C2221 Y3TaO7(110) on Pmn21 Cu2MgSiS4(010) | r2SCAN+rVV10 with HSE06 band edges | valence band offset ΔE_v (positive if lower in Cu₂MgSiS₄): -2.72 eV | conduction band offset ΔE_c (positive if lower in Cu₂MgSiS₄): -0.76 eV
tetragonal InGaAs₂(100) [zincblende (110)]/tetragonal MgF₂(110) junction | r2SCAN+rVV10 with HSE06 band edges | valence band offset ΔE_v (positive if lower in MgF₂): 6.40 eV | conduction band offset ΔE_c (positive if lower in MgF₂): -2.67 eV
monoclinic ZnSiO₃(110)/cubic KF(100) junction | r2SCAN+rVV10 with HSE06 band edges | valence band offset ΔE_v (positive if lower in KF): 0.78 eV | conduction band offset ΔE_c (positive if lower in KF): -2.07 eV
P4/nmm SnO(001) on P-4m2 InGaP2(100) [zincblende (110)] | r2SCAN+rVV10 with HSE06 band edges | valence band offset ΔE_v (positive if lower in InGaP₂): 0.26 eV | conduction band offset ΔE_c (positive if lower in InGaP₂): -1.28 eV
orthorhombic Sr₂Ta₂O₇(010)/orthorhombic YScO₃(001) junction | r2SCAN+rVV10 with HSE06 band edges | valence band offset ΔE_v (positive if lower in YScO₃): -1.93 eV | conduction band offset ΔE_c (positive if lower in YScO₃): -3.87 eV
trigonal Sm₂O₂S(0001)/cubic Si(111) junction, lattice match 2 | r2SCAN+rVV10 with HSE06 band edges (remark: 4f levels left out) | valence band offset ΔE_v (positive if lower in Si): -2.69 eV | conduction band offset ΔE_c (positive if lower in Si): 0.123 eV
cubic NaCl(100)/rhombohedral RbHoS₂(101̄1) junction | r2SCAN+rVV10 with HSE06 band edges (remark: 4f levels left out) | valence band offset ΔE_v (positive if lower in RbHoS₂): -2.29 eV | conduction band offset ΔE_c (positive if lower in RbHoS₂): 1.24 eV
Fm-3m ThO2(111) on R-3m YOF(0001) | r2SCAN+rVV10 with HSE06 band edges | valence band offset ΔE_v (positive if lower in YOF): -0.226 eV | conduction band offset ΔE_c (positive if lower in YOF): -0.854 eV
Pm-3m K3OI(110) on Pnma GeS(001) | r2SCAN+rVV10 with HSE06 band edges | valence band offset ΔE_v (positive if lower in GeS): 1.07 eV | conduction band offset ΔE_c (positive if lower in GeS): 1.73 eV
P21/c Ba3P14(010) on P42/mnm SnO2(110) | r2SCAN+rVV10 with HSE06 band edges | valence band offset ΔE_v (positive if lower in SnO₂): 2.04 eV | conduction band offset ΔE_c (positive if lower in SnO₂): 1.62 eV
F-43m AlP(110) on F-43m GaP(110) | r2SCAN+rVV10 with HSE06 band edges | valence band offset ΔE_v (positive if lower in GaP): -0.660 eV | conduction band offset ΔE_c (positive if lower in GaP): -0.608 eV; vs observed: the interface of AlP with GaP (zincblende): valence band offset 0.55 eV (GaP's edge is the higher)
Fd-3m Si(111) on P3221 CaIr2P2(0001) | r2SCAN+rVV10 with HSE06 band edges | valence band offset ΔE_v (positive if lower in CaIr₂P₂): -0.36 eV
hexagonal BeO(112̄0)/rhombohedral CdCN₂(112̄0) junction | r2SCAN+rVV10 with HSE06 band edges | valence band offset ΔE_v (positive if lower in CdCN₂): -2.54 eV | conduction band offset ΔE_c (positive if lower in CdCN₂): 3.46 eV
Ibam Ba2ZnAs2(010) on Fm-3m MgO(100) | r2SCAN+rVV10 with HSE06 band edges | valence band offset ΔE_v (positive if lower in MgO): 3.36 eV | conduction band offset ΔE_c (positive if lower in MgO): -2.21 eV
monoclinic Ba₃As₁₄(001)/orthorhombic P(010) junction | r2SCAN+rVV10 with HSE06 band edges | valence band offset ΔE_v (positive if lower in P): -1.54 eV | conduction band offset ΔE_c (positive if lower in P): -0.17 eV
cubic AlSb(110)/cubic ZnGa₂O₄(110) junction | r2SCAN+rVV10 with HSE06 band edges | valence band offset ΔE_v (positive if lower in ZnGa₂O₄): 3.71 eV | conduction band offset ΔE_c (positive if lower in ZnGa₂O₄): 0.84 eV